Calculated properties

[r2SCAN] silver nickel telluride AgNiTe2 in R-3m: states at Fermi level with spin-orbit coupling = 0.49 per eV per atom
[r2SCAN shifted to the HSE06 gap] lithium magnesium rhodium oxide LiMgRhO4 in Imma: refractive index at long wavelengths = 2.47, electronic permittivity = 6.12, refractive index at 589 nm = 2.92, birefringence at long wavelengths = 0.601, birefringence at 589 nm = 1.050, onset of direct absorption at 1 per μm = 2.07 eV